Ba2AlRuO6 in Fm-3m by DFT-r2SCAN => energy above the convex hull 28 meV atom⁻¹, cohesive energy Ec 5.63 eV per atom, theoretical density 6.73 g/cc